Computed values

* Lu-Co compound Lu6Co23 in Fm-3m, double counting: fixed, kelvin: 600: PBEsol+DMFT at 600 K with a fixed double counting magnetic-ion PDOS normalized to the total DOS at the poorer DMFT gap edge (0 when the gap is absent or determined by a wide band) 0.0 %, site-averaged persistent magnetic moment μ_Co in DMFT 0.7 μ_B
* cubic RbMnF3, double counting: following, kelvin: 600: PBEsol+DMFT at 600 K magnetic-ion PDOS normalized to the total DOS at the poorer DMFT gap edge (0 when the gap is absent or determined by a wide band) 0.0 %, site-averaged persistent magnetic moment μ_Mn in DMFT 4.9 μ_B
* WMn2Co4Ge in P4/mmm, double counting: fixed, kelvin: 600: PBEsol+DMFT at 600 K with a fixed double counting magnetic-ion PDOS normalized to the total DOS at the poorer DMFT gap edge (0 when the gap is absent or determined by a wide band) 0.0 %
* MnSiF6 in R-3, double counting: following, kelvin: 600: PBEsol+DMFT at 600 K magnetic-ion PDOS normalized to the total DOS at the poorer DMFT gap edge (0 when the gap is absent or determined by a wide band) 0.0 %, site-averaged persistent magnetic moment μ_Mn in DMFT 4.9 μ_B
* LuCo3Be2 in P6/mmm: PBEsol+DMFT at 600 K with a fixed double counting magnetic-ion PDOS normalized to the total DOS at the poorer DMFT gap edge (0 when the gap is absent or determined by a wide band) 0.0 %, site-averaged persistent magnetic moment μ_Co in DMFT 0.4 μ_B
* CoRuBr6 in C2, double counting: fixed, kelvin: 600: PBEsol+DMFT at 600 K with a fixed double counting magnetic-ion PDOS normalized to the total DOS at the poorer DMFT gap edge (0 when the gap is absent or determined by a wide band) 0.0 %
* Ba3FeRuO7 in I4mm, double counting: following, kelvin: 600: PBEsol+DMFT at 600 K magnetic-ion PDOS normalized to the total DOS at the poorer DMFT gap edge (0 when the gap is absent or determined by a wide band) 0.0 %
* Mn3WO6 in R3, double counting: following, kelvin: 600: PBEsol+DMFT at 600 K magnetic-ion PDOS normalized to the total DOS at the poorer DMFT gap edge (0 when the gap is absent or determined by a wide band) 2 %, site-averaged persistent magnetic moment μ_Mn in DMFT 4.8 μ_B